{"formula": "hexagonal Bi₂Hf₃S₃", "sg": "P6̄2m, no. 189", "xc": "PBE", "volume of the conventional unit cell [Å³]": 194.9, "number of formula units Z": 1}
{"formula": "rhombohedral Ge₅Mn₁₂", "sg": "R32, no. 155", "xc": "r²SCAN", "volume of the conventional unit cell (hexagonal axes, Z = 3) [Å³]": 751.2}
{"formula": "monoclinic Al₂As₅Ga₄P", "sg": "Cm, no. 8", "xc": "GFN1-xTB (tight binding)", "volume of the conventional unit cell (24 atoms) [Å³]": 551.6}
{"formula": "CSi7", "sg": "Amm2", "xc": "PBE", "volume of the conventional unit cell [Å³]": 282.8, "number of atoms in the cell": 16}
{"formula": "hexagonal CdS₃Zn₂", "sg": "P6₃mc, no. 186", "xc": "r²SCAN", "volume of the conventional unit cell (12 atoms) [Å³]": 256.9}
{"formula": "BaIn2Ga2", "sg": "I4/mmm", "xc": "HSE06", "volume of the conventional unit cell [Å³]": 261.3, "number of atoms in the cell": 10}
{"formula": "orthorhombic Al₂GaGeLa₂", "sg": "Amm2, no. 38", "xc": "HSE06", "volume of the conventional unit cell (12 atoms) [Å³]": 287.5}
{"formula": "tetragonal Al₂GaN₄Sc", "sg": "P4̄2m, no. 111", "xc": "PET-OMat-S (machine-learned potential)", "volume of the conventional unit cell (8 atoms) [Å³]": 95.26}
{"formula": "orthorhombic As₂SSc₃", "sg": "Immm, no. 71", "xc": "HISS", "volume of the conventional unit cell [Å³]": 232.7, "number of formula units Z": 2, "volume per atom [Å³]": 19.39}
{"formula": "trigonal K₅Na₂Sr₂Te₃", "sg": "P3̄m1, no. 164", "xc": "r2SCAN+rVV10", "volume of the conventional unit cell (Z = 1) [Å³]": 613.7}
{"formula": "hexagonal AlCo", "sg": "P6/mmm, no. 191", "xc": "r²SCAN", "volume of the conventional unit cell (6 atoms) [Å³]": 85.14}
{"formula": "tetragonal Ni₉SbSn₂", "sg": "P4/mmm, no. 123", "xc": "r²SCAN", "volume of the conventional unit cell [Å³]": 150.5, "number of atoms in the cell": 12, "volume per atom [Å³]": 12.54}
{"formula": "tetragonal As₂CoO₄", "sg": "P4₂/m, no. 84", "xc": "r2SCAN+U", "volume of the conventional unit cell [Å³]": 397.0, "number of formula units Z": 4}
{"formula": "PSCl2F", "sg": "Pnma", "xc": "r2SCAN+rVV10", "volume of the conventional unit cell (Z = 4) [Å³]": 509.6}
{"formula": "Zr2S3", "sg": "P21/m", "xc": "r²SCAN", "volume of the conventional unit cell (10 atoms) [Å³]": 212.7, "volume per atom [Å³]": 21.27}
{"formula": "monoclinic Ag₂HfIrO₅", "sg": "P2₁/c, no. 14", "xc": "r²SCAN", "volume of the conventional unit cell (36 atoms) [Å³]": 441.7}
{"formula": "trigonal Al₂Si₂Sr", "sg": "P3̄m1, no. 164", "xc": "r²SCAN", "volume of the conventional unit cell [Å³]": 113.1, "number of atoms in the cell": 5}
{"formula": "rhombohedral CY₅", "sg": "R3̄m, no. 166", "xc": "MACE-MPA-0 (machine-learned potential)", "volume of the conventional unit cell (hexagonal axes, Z = 3) [Å³]": 499.8, "volume per atom [Å³]": 27.77}
{"formula": "L21 AlNi₂Sc", "xc": "LDA", "volume of the conventional unit cell [Å³]": 206.9, "number of formula units Z": 4}
{"formula": "orthorhombic Ag₃Al₅", "sg": "Pmm2, no. 25", "xc": "EAM (force field)", "volume of the conventional unit cell [Å³]": 133.4, "number of atoms in the cell": 8}
{"formula": "tetragonal As₂Ca₂CsRb", "sg": "P4mm, no. 99", "xc": "PBEsol", "volume of the conventional unit cell [Å³]": 210.1, "number of atoms in the cell": 6}
{"formula": "hexagonal IrY", "sg": "P6₃/mmc, no. 194", "xc": "HSE06", "remark": "doubtful: it relaxed to a cell whose proportions differ from the given one's by over 8%", "volume of the conventional unit cell (Z = 2) [Å³]": 89.54}
{"formula": "ScPb2TaO6", "sg": "Amm2", "xc": "TPSS", "volume of the conventional unit cell (20 atoms) [Å³]": 277.9}
{"formula": "orthorhombic Hf₂N₃Ti", "sg": "Immm, no. 71", "xc": "PET-MAD-S 1.6 (machine-learned potential)", "volume of the conventional unit cell [Å³]": 132.0, "number of atoms in the cell": 12, "volume per atom [Å³]": 11.00}